DFT results

Be1 Cu2 Si1 Te4 (I4̄) by r2SCAN -> heat of formation -0.21 eV/atom
Ir1 Mo2 Ni6 (Fmmm) by r2SCAN -> energy width ΔE of the hyperbolic window 0.00 eV, average interband contribution to Im(ε) in the 800–2500 nm range 70
Hf1 Sb2 Ti3 (I4mm) by r2SCAN -> C_abs/V of a small sphere in water (400–700 nm) 18 μm²/μm³, C_abs/V of a small sphere in water (700–1350 nm) 5.6 μm²/μm³
Ge2 Hg1 Na2 S6 (Cc) by r2SCAN -> heat of formation -0.71 eV/atom
La3BiSe3 (C2/m) by HSE06 -> volumetric mass density 5.582 g/cm³, average distance from each atom to its closest neighbor 3.024 Å, a 15.75 Å, lattice constant b 4.534 Å, unit cell dimension c 15.47 Å, interaxial angle β in the conventional cell 111.7 °
Cu9 Ga4 Li2 Ni1 S16 (I4̄2m) by r2SCAN -> computed energy gap 0.00 eV
Na3 S6 Sr2 Ta1 (C2/m) by r2SCAN -> E_above_hull 47 meV/atom, cohesion energy 4.39 eV/atom, volumetric mass density 3.64 g/cm³, ΔEf with SOC -1.677 eV/atom
Br6 Cu2 Rb1 Sb1 (R3̄) by r2SCAN+rVV10 -> computed smallest direct gap 2.06 eV, computed band gap in the presence of spin-orbit coupling 1.91 eV
FeSi-type CrSi, ε_[110] = -1.5%, uniaxial by PBEsol -> computed energy gap 0.00 eV [lab value: unstrained CrSi (P213): band gap = 0 eV (metallic, no gap)]
Al1 As1 Hf3 (Cmcm) by r2SCAN -> density of states within about 0.2 eV of the Fermi energy 0.569 states/eV per atom, modulus of rigidity (Hill average) 49.03 GPa, E_Hill 129.2 GPa, Poisson's ratio νH in the Hill approximation 0.317, polycrystalline longitudinal sound velocity 4.249 km/s, transverse acoustic velocity vT in polycrystalline form 2.197 km/s
Cd4 Cs1 P3 (P4/mmm), T = 300 K by r2SCAN+rVV10 -> frequency at 50% cumulative lattice thermal conductivity 39 cm^-1, frequency at 90% cumulative lattice thermal conductivity 120 cm^-1
H6 N2 Ni1 O6 V2 (Pnma) by r2SCAN+U -> average volume of nickel atoms by Bader partitioning 9.0 Å3, average volume of vanadium atoms by Bader partitioning 7.8 Å3, average volume of oxygen atoms by Bader partitioning 17.3 Å3, average volume of nitrogen atoms by Bader partitioning 15.1 Å3, average volume of hydrogen atoms by Bader partitioning 3.5 Å3